crystal & space group & functional & CIE L* & CIELAB red-green coordinate a* & colour coordinate b* & C*ab \\
\hline
TaNi3 & Pmmn, #59 & r2SCAN & 79 & 0.00 & -2 & 2 \\
YWMnSi2 & I-4m2, #119 & r2SCAN & 75 & 0.00 & 5 & 5 \\
Ca2Pd4SnGe3 & P-4m2 & r2SCAN & 85 & -3 & 17 & 18 \\
TiTa2B6 & P6/mmm, #191 & r2SCAN & 82 & -2 & 14 & 14 \\
YMg2Au4Sn & R-3m, #166 & r2SCAN & 84 & 0.00 & -2 & 2 \\
Ta5Nb6Au & Immm, #71 & r2SCAN & 82 & 0.00 & 8 & 8 \\
ordered FeGa0.5Al0.5 & I4/mmm, #139 & r2SCAN & 73 & 3 & -1 & 3 \\
TaNiIrGa & I-4m2, #119 & r2SCAN & 80 & -1 & 5 & 5 \\
BaVN3 & P21/m, #11 & r2SCAN & 64 & 6 & -5 & 8 \\
Y2HfIr4Ge3 & P-4m2 & r2SCAN & 71 & 2 & -4 & 4 \\
Zr4AlPN2 & P-6m2, #187 & r2SCAN & 78 & 1 & -4 & 4 \\
La2NiP & Cmcm & r2SCAN+rVV10 & 71 & -2 & 5 & 5 \\
Sc3Pd12Ga & P4/mmm, #123 & r2SCAN & 81 & -2 & -7 & 8 \\
Fe2CrGa & F-43m, #216 & r2SCAN & 77 & 4 & 1 & 4 \\
Ba3CaGa3 & P63/mmc & r2SCAN & 77 & -2 & -1 & 2 \\
InSn2 & C2/m & r2SCAN & 95 & 0.00 & -1 & 1 \\